r²SCAN gives the (110) surface of BaAu2O4 (space group I41/a) a surface energy of 1.17 J/m². LDA gives the (100) surface of BaSr4Ca8 (space group C2/m) (18.9 Å film) (remark: doubtful: it includes the strain energy of another functional's geometry) a surface energy of 0.75 J/m². r²SCAN gives a (1 1 2) slab of tetragonal HfTaAl6 intermetallic (space group P4/mmm) a surface energy of 1.74 J/m². GGA-PBEsol predicts that the (110) surface of Ir3Co4Pt (space group P4mm) (7.5 Å film) has a surface energy of 2.91 J/m². r²SCAN gives a (10-14) slab of rhombohedral rubidium iridium sulfide (RbIrS2) (space group R-3m) a surface energy of 0.50 J/m². r²SCAN gives the tetragonal Cd2SiS4 (1 0 1) surface (space group I-42m) a surface energy of 0.32 J/m². r²SCAN+U gives a (1 0 1) slab of orthorhombic magnesium nickel tin oxide (MgNiSnO4) (space group Imma) (terminated by a half layer of Ni, with Mg beneath) a surface energy of 1.52 J/m². r²SCAN predicts that the (11-20) surface of Sc2ZrN2 (space group R-3m) (6.4 Å film) has a surface energy of 2.16 J/m². GGA-PBEsol gives the (100) surface of YbCu2Si2 (space group I4/mmm) (7.8 Å film) a surface energy of 1.69 J/m². r²SCAN predicts that the (001) surface of N-Nb2O5 (space group C2/m) has a surface energy of 0.59 J/m². vdW-DF3-opt1 predicts that a (1 1 0) slab of tetragonal LaYAl2 intermetallic (space group P4/mmm) (10.3 Å thick film) (remark: doubtful: it includes the strain energy of another functional's geometry) has a surface energy of 1.16 J/m². mBEEF gives a (0 0 1) slab of monoclinic Pt3Sn4 intermetallic (space group C2/m) (10.8 Å thick film) (remark: doubtful: it includes the strain energy of another functional's geometry) a surface energy of 0.80 J/m². r²SCAN+rVV10 predicts that the monoclinic SiBr2Cl2 (1 1 -2) surface (space group C2/c) has a surface energy of 0.09 J/m². MACE-MPA-0 (machine-learned potential) predicts that the (001) surface of MnP-type FeAs (space group Pnma) (8.9 Å film) (remark: not the ground state) has a surface energy of 1.36 J/m². r²SCAN gives a (1 1 1) slab of orthorhombic platinum nickel germanide (Pt2NiGe) (space group Fmmm) (Ni-terminated, with PtGe beneath) a surface energy of 1.47 J/m². r²SCAN predicts that the cubic Sc8O7N (1 1 1) surface (space group Fm-3m) has a surface energy of 1.36 J/m². r²SCAN predicts that the (112) surface of ZrTi3Mn4Fe4 (space group P-4m2) has a surface energy of 2.23 J/m². r²SCAN+rVV10 gives the monoclinic CuInTeS (2 0 -1) surface (space group Cc) a surface energy of 0.54 J/m². r²SCAN+SOC predicts that the (100) surface of ScRu2Ga2 (space group P4/mbm) (10.6 Å film) (remark: doubtful: it includes the strain energy of another functional's geometry) has a surface energy of 2.21 J/m². r²SCAN gives a (3 3 1) slab of cubic gallium aluminum phosphide (Ga3AlP4) (space group P-43m) (remark: may be polar) a surface energy of 1.20 J/m². PET-MAD-S 1.6 (machine-learned potential) predicts that a (1 1 0) slab of tetragonal tantalum nitride (TaN) (space group I41md) (9.2 Å thick film) has a surface energy of 3.08 J/m². r²SCAN gives the (112) surface of MnCo3 (space group P4/mmm) a surface energy of 2.62 J/m². r²SCAN gives a (1 0 1) slab of triclinic lead hafnium tin telluride (Pb7HfSn8Te16) (space group P1) a surface energy of 0.21 J/m². GGA-PBEsol gives a (1 1 0) slab of monoclinic vanadium niobium oxide (VNbO4) (space group C2/m) (11.0 Å thick film) a surface energy of 0.80 J/m².